Simulation summary

- monoclinic CaFeRuO4 (calcium iron ruthenium oxide) (P2_1/c): r2SCAN+U unit-cell volume 607.6 Å³, number of formula units Z 8